1. RbH2AsO4 (Fdd2): r²SCAN energy separation between the two highest valence bands 0.00 eV
2. trigonal TlAsO$_{3}$ (P$\bar{3}$1c, no. 163): r2SCAN+rVV10 energy separation between the two highest valence bands 1.15 eV
3. triclinic GaKBr$_{6}$ (P1, no. 1): r2SCAN+rVV10 energy separation between the two highest valence bands 0.01 eV
4. Ba1 O8 Pt1 V2 (P3̄, No. 147): r²SCAN energy separation between the two highest valence bands 0.03 eV
5. cubic ScTlCs$_{2}$F$_{6}$ (Fm$\bar{3}$m, no. 225): r²SCAN energy separation between the two highest valence bands 1.84 eV
6. monoclinic TiPaNaO$_{5}$ (C2/c, no. 15): r²SCAN energy separation between the two highest valence bands 0.19 eV
7. monoclinic CaSiN$_{2}$ (P2$_{1}$/c, no. 14): r²SCAN energy separation between the two highest valence bands 0.00 eV
8. rhombohedral Ca$_{6}$N$_{2}$Se$_{3}$ (R$\bar{3}$c, no. 167): r²SCAN energy separation between the two highest valence bands 0.44 eV
9. trigonal Cs$_{6}$Po$_{2}$O (P$\bar{3}$m1, no. 164): r2SCAN+rVV10 energy separation between the two highest valence bands 0.00 eV
10. rhombohedral ZnCePN (R$\bar{3}$m, no. 166): r²SCAN energy separation between the two highest valence bands 0.00 eV
11. monoclinic C$_{12}$H$_{10}$N$_{2}$PtS$_{2}$ (C2/c, no. 15): r2SCAN+rVV10 energy separation between the two highest valence bands 0.13 eV
12. BaAsH (P21/m): r2SCAN+rVV10 energy separation between the two highest valence bands 0.00 eV